When neutral interstitial O in KMnF4 (space group P21/c) (24-atom host supercell) is calculated with r²SCAN, the largest atomic shift in the host crystal is 1.232 Å.
We ran r²SCAN on a neutral Se interstitial in K2AcBiSe4 (space group P2/m) (32-atom cell) and found that its largest atomic shift in the host crystal is 1.185 Å.